LDA gives Mg2BeZnSe4 [I-42m] a unit cell volume (Z = 2) of 352.1 Å³.
MACE-MPA-0 (machine-learned potential) gives MgHg3S2Te2 [R3m] a unit cell volume (hexagonal axes) of 757.0 Å³, a number of formula units Z of 3 and a volume per atom of 31.54 Å³.